{"compound": "Cr4MnAgSe8", "space_group": "#216", "method": "r²SCAN", "vibrational contribution to the entropy at 50 K [J/(mol K)]": 50, "vibrational contribution to the entropy at 100 K [J/(mol K)]": 161, "vibrational contribution to the entropy at 200 K [J/(mol K)]": 349, "vibrational contribution to the entropy at 298 K [J/(mol K)]": 476, "vibrational contribution to the entropy at 600 K [J/(mol K)]": 713, "vibrational contribution to the entropy at 1000 K [J/(mol K)]": 889}
{"compound": "MgSO4", "space_group": "Cmcm", "method": "r²SCAN", "vibrational contribution to the entropy at 50 K [J/(mol K)]": 3.0, "vibrational contribution to the entropy at 100 K [J/(mol K)]": 17.4, "vibrational contribution to the entropy at 200 K [J/(mol K)]": 54.0, "vibrational contribution to the entropy at 298 K [J/(mol K)]": 87.0, "vibrational contribution to the entropy at 600 K [J/(mol K)]": 165.6, "vibrational contribution to the entropy at 1000 K [J/(mol K)]": 234.0, "experiment": "MgSO4 (orthorhombic): standard entropy = 91.6 J/(mol K) (298 K)"}